Q: What does DFT-HSE06 give for CdZnSi$_2$As$_4$ (I$\bar{4}$, tetragonal)?
A: The volume is 22.8 Å³/atom.